Calculated properties

HgGaAlS4 in I-4 by r2SCAN → ab-plane hole mass 2.0 m0, hole eff. mass (c direction) 1.6 m0
monoclinic Ca2O6WZr in P2_1/c, No. 14 by r²SCAN+U → effective mass of holes in the a direction 2.0 m0, m*h,b 27 m0, hole effective mass perpendicular to the ab plane 35 m0
trigonal calcium hydroxychloride (Ca(OH)Cl) in P3m1, No. 156 by r²SCAN+rVV10 → ab-plane hole mass 1.5 m0, hole eff. mass (c direction) 3.8 m0
trigonal Ba6Br2IN3 in P-3m1, No. 164 by r²SCAN+rVV10 → ab-plane hole mass 1.8 m0, hole eff. mass (c direction) 3.4 m0
orthorhombic silver copper sulfide (AgCuS) in Fddd, No. 70 by r2SCAN → m*h,b 0.83 m0, effective mass of holes in the a direction 0.86 m0, hole eff. mass (c direction) 1.1 m0
monoclinic K2(H6TeO6)(NO3)2·2H2O in P2_1/c, No. 14 by r2SCAN → m*h,b 26 m0
Bi2InGaO6 in P21/c by r2SCAN → hole mass 27° off [101] 1.4 m0, m*h,b 2.2 m0, hole mass 9° off [10−1] 3.5 m0
Co3P6O20 in C2221 by r²SCAN+U → effective mass of holes in the a direction 4.2 m0, m*h,b 6.8 m0, hole eff. mass (c direction) 7.0 m0